DFT results

We ran PET-MAD-S 1.6 (machine-learned potential) on Pd and found that its volume of the unit cell (4 atoms) is 59.56 Å³ and its volume per atom is 14.89 Å³.
We ran r²SCAN+U on olivine LiMnPO4 and found that its volume of the unit cell is 301.3 Å³ and its number of atoms in the cell is 28.
We ran r²SCAN on alpha-MoB and found that its volume of the unit cell (Z = 8) is 164.7 Å³ and its volume per atom is 10.29 Å³.
We ran r²SCAN on Mn2RhPb [I-4m2] and found that its volume of the unit cell (Z = 2) is 132.9 Å³.